First-principles data

Crystal, Symmetry, Functional, Magnetic moment [μB/formula unit]
titanium copper gallium silicide TiCuGaSi, Pmmm, r²SCAN+rVV10, 0.00